C9H9ClN2O2 in P-1
functional: r2SCAN+rVV10
bulk/shear modulus ratio: 2.49
longitudinal acoustic velocity: 3.77 km s⁻¹
transverse speed of sound: 1.93 km s⁻¹
Debye velocity: 2.16 km s⁻¹
Debye characteristic temperature: 304 K
minimum phonon thermal conductivity: 0.95 W/(m K)